melt-quenched amorphous 50In₂O₃–38.7ZnO–11.3Al₂O₃ (mol%) / r²SCAN (remark: a learned potential made the glass) / ε(0): 14.624
melt-quenched amorphous 60Al₂O₃–40TeO₂ (mol%) / r²SCAN (remark: a learned potential made the glass) / ε(0): 10.648
melt-quenched amorphous 75.4In₂O₃-24.6ZnO (mol%) / r²SCAN (remark: a learned potential made the glass) / ε(0): 16.6
melt-quenched amorphous Si₄₈N₄₇H₅ (density 2.860 g/cm³) / r²SCAN (remark: a learned potential made the glass) / ε(0): 9.88
melt-quenched amorphous As₂₂Sb₂₁Ge₂₀Te₃₇ / r²SCAN (remark: a learned potential made the glass) / ε(0): 31.269
melt-quenched amorphous 35.1Ta₂O₅–37.3SiO₂–14.2La₂O₃–13.4HfO₂ (mol%) / r²SCAN (remark: a learned potential made the glass) / ε(0): 13.766
melt-quenched amorphous 39.1Ga₂O₃-34.8In₂O₃-26.1SnO₂ (mol%) / r²SCAN (remark: a learned potential made the glass) / ε(0): 13.860
melt-quenched amorphous 52La₂O₃–34Nb₂O₅–14Ga₂O₃ (mol%) / r²SCAN (remark: a learned potential made the glass) / ε(0): 21.521
melt-quenched amorphous Si₂₀As₁₃Se₆₇ / r²SCAN (remark: a learned potential made the glass) / ε(0): 7.282